Task: estimate the r2SCAN result for PuBa2KO6 in P2_1/c.
Answer: NV (300 K) 6e+20 per cm³, splitting between the top valence band and the next same-spin band 0.00 eV and energy spacing ΔE between the α- and β-spin valence-band tops 0.10 eV

Q: What does r²SCAN+U give for PdCoF6 in R-3?
A: The NV (300 K) is 1.6e+21 per cm³, the splitting between the top valence band and the next same-spin band is 0.00 eV and the energy spacing ΔE between the α- and β-spin valence-band tops is 0.62 eV.

Task: estimate the r2SCAN result for TlGd(PO4)2 in I-4m2.
Answer: NV (300 K) 2.2e+20 per cm³, splitting between the top valence band and the next same-spin band 0.05 eV and energy spacing ΔE between the α- and β-spin valence-band tops 0.01 eV

Task: estimate the r2SCAN result for TcAg2F6 in P4_2/mnm.
Answer: NV (300 K) 4.2e+20 per cm³, splitting between the top valence band and the next same-spin band 0.00 eV and energy spacing ΔE between the α- and β-spin valence-band tops 0.32 eV

Q: What does r2SCAN give for Cr2EuCsO8 in P-3m1?
A: The NV (300 K) is 1.1e+21 per cm³, the splitting between the top valence band and the next same-spin band is 0.00 eV and the energy spacing ΔE between the α- and β-spin valence-band tops is 0.37 eV.

Task: estimate the r²SCAN+U result for CaCo2Si4O12 in C2.
Answer: NV (300 K) 1.5e+20 per cm³, splitting between the top valence band and the next same-spin band 0.23 eV and energy spacing ΔE between the α- and β-spin valence-band tops 0.10 eV

Task: estimate the r²SCAN+U result for V3CrNa4O8 in C2/m.
Answer: NV (300 K) 1.4e+20 per cm³, splitting between the top valence band and the next same-spin band 0.00 eV and energy spacing ΔE between the α- and β-spin valence-band tops 0.04 eV

Task: estimate the r2SCAN result for PdP3O9 in P-1.
Answer: NV (300 K) 5.8e+20 per cm³, splitting between the top valence band and the next same-spin band 0.07 eV and energy spacing ΔE between the α- and β-spin valence-band tops 0.71 eV

Q: What does r²SCAN+U give for MnNiBi2O6 in P2_1/c?
A: The NV (300 K) is 9.2e+19 per cm³, the splitting between the top valence band and the next same-spin band is 0.00 eV and the energy spacing ΔE between the α- and β-spin valence-band tops is 0.14 eV.

Task: estimate the r²SCAN+U+rVV10 result for RhNiRbCl6 in P312.
Answer: NV (300 K) 1e+21 per cm³, splitting between the top valence band and the next same-spin band 0.00 eV and energy spacing ΔE between the α- and β-spin valence-band tops 0.00 eV

Task: estimate the r²SCAN+U result for MnGaMoO6 in P42nm.
Answer: NV (300 K) 1.4e+20 per cm³, splitting between the top valence band and the next same-spin band 0.49 eV and energy spacing ΔE between the α- and β-spin valence-band tops 0.73 eV

Q: What does r²SCAN+rVV10 give for CrSeCl in P3m1?
A: The NV (300 K) is 4.3e+20 per cm³, the splitting between the top valence band and the next same-spin band is 0.00 eV and the energy spacing ΔE between the α- and β-spin valence-band tops is 0.09 eV.

Q: What does r2SCAN give for Tc2Lu5O12 in C2/m?
A: The NV (300 K) is 5.7e+20 per cm³, the splitting between the top valence band and the next same-spin band is 0.08 eV and the energy spacing ΔE between the α- and β-spin valence-band tops is 0.07 eV.

Task: estimate the r²SCAN+rVV10 result for Pu2Br3F2 in C2/m.
Answer: NV (300 K) 1.7e+21 per cm³ and splitting between the top valence band and the next same-spin band 0.26 eV

Task: estimate the r2SCAN result for RhBa3O5 in P4/mbm.
Answer: NV (300 K) 2.5e+20 per cm³, splitting between the top valence band and the next same-spin band 0.00 eV and energy spacing ΔE between the α- and β-spin valence-band tops 0.17 eV

Task: estimate the r2SCAN result for Cu2Ba2P2Te2O13 in C2/c.
Answer: NV (300 K) 4.9e+20 per cm³, splitting between the top valence band and the next same-spin band 0.00 eV and energy spacing ΔE between the α- and β-spin valence-band tops 0.06 eV